Computed values

orthorhombic Fe<sub>2</sub>Mo<sub>3</sub>O<sub>12</sub> by r²SCAN+U => magnetic moment 0.00 μB/formula unit
monoclinic Cs<sub>3</sub>TlGa<sub>4</sub>Te<sub>8</sub> (space group P2, No. 3) by r²SCAN => magnetic moment 0.00 μB/formula unit
monoclinic BiInS<sub>3</sub> (space group P2<sub>1</sub>/m, No. 11) by r²SCAN+rVV10 => magnetic moment 0.00 μB/formula unit
orthorhombic Co<sub>2</sub>AgAl (space group Fmmm, No. 69) by r²SCAN (remark: another spin order may be lower) => magnetic moment 3.18 μB/formula unit
rhombohedral Ti<sub>3</sub>InO<sub>6</sub> (space group R3, No. 146) by GGA-PBEsol (remark: another spin order may be lower) => magnetic moment 2.88 μB/formula unit
tetragonal Na<sub>2</sub>AgSiO<sub>4</sub> (space group P4/nmm, No. 129) by r²SCAN => magnetic moment 0.00 μB/formula unit
hexagonal Fe<sub>3</sub>SiTe<sub>2</sub> (space group P6<sub>3</sub>/mmc, No. 194) by r²SCAN+rVV10 (remark: another spin order may be lower) => magnetic moment 6.84 μB/formula unit
monoclinic Ba<sub>2</sub>Fe<sub>2</sub>O<sub>5</sub> (space group P2<sub>1</sub>, No. 4) by r²SCAN => magnetic moment 0.00 μB/formula unit
Rh2Ir2Si3As (space group P21/c) by r²SCAN => magnetic moment 0.00 μB/formula unit
KEuSiS4 (space group P21) by HSEsol => magnetic moment 6.00 μB/formula unit
trigonal TaRe<sub>3</sub>S<sub>4</sub>Se<sub>4</sub> (space group P3m1, No. 156) by DFT-LDA => magnetic moment 0.00 μB/formula unit
tetragonal Na<sub>2</sub>MoPdAs<sub>2</sub> (space group P-4m2, No. 115) by r²SCAN (remark: the magnetic order is undecided) => magnetic moment 0.28 μB/formula unit
rhombohedral ThCl<sub>2</sub> (space group R-3m, No. 166) by rev-vdW-DF2 => magnetic moment 0.00 μB/formula unit
hexagonal Ti<sub>2</sub>TaGaC<sub>2</sub> (space group P6<sub>3</sub>/mmc, No. 194) by r²SCAN => magnetic moment 0.00 μB/formula unit
monoclinic Mg<sub>4</sub>CdIn<sub>2</sub>Ga<sub>4</sub>O<sub>8</sub>(PO<sub>4</sub>)<sub>4</sub> (space group C2/m, No. 12) by r²SCAN+rVV10 => magnetic moment 0.00 μB/formula unit
InGaS2 (space group P63mc) by rev-vdW-DF2 => magnetic moment 0.00 μB/formula unit
triclinic Fe<sub>2</sub>P<sub>2</sub>N<sub>3</sub>Br<sub>3</sub> (space group P1, No. 1) by GGA-PBEsol => magnetic moment 0.00 μB/formula unit
tetragonal Hf<sub>7</sub>Zr<sub>8</sub>ReO<sub>32</sub> (space group I-42m, No. 121) by r²SCAN (remark: the magnetic order is undecided) => magnetic moment 1.00 μB/formula unit
UMgRa2O6 (space group No. 186) by r²SCAN => magnetic moment 0.00 μB/formula unit
orthorhombic Rb<sub>5</sub>TlO<sub>4</sub> (space group Pmmn, No. 59) by r²SCAN => magnetic moment 0.00 μB/formula unit
trigonal PbGeTeO<sub>6</sub> (space group P312, No. 149) by r²SCAN+rVV10 => magnetic moment 0.00 μB/formula unit
monoclinic CoAl<sub>3</sub> (space group C2/m, No. 12) by r²SCAN => magnetic moment 0.00 μB/formula unit
HfTiNi (space group Fmmm) by r²SCAN (remark: the magnetic order is undecided) => magnetic moment 0.31 μB/formula unit
triclinic Ca<sub>7</sub>InNb<sub>8</sub>F<sub>48</sub> (space group P-1, No. 2) by r²SCAN (remark: the magnetic order is undecided) => magnetic moment 7.00 μB/formula unit